Simulation summary

| Formula | Symmetry | Case | Functional | Result |
|---|---|---|---|---|
| Al2 Ni2 Si1 | P3̄m1, no. 164 | - | r2SCAN | nickel 3d density of states at the Fermi energy per eV per nickel atom 0.26; aluminum 3p density of states at the Fermi energy per eV per aluminum atom 0.14; silicon 3p density of states at the Fermi energy per eV per silicon atom 0.25 |
| CuAu-ordered InGaP₂ | - | (100) facet, outermost layer GaP, subsurface InP, from the bulk band edges | r2SCAN | E_vac − E_CBM 4.15 eV |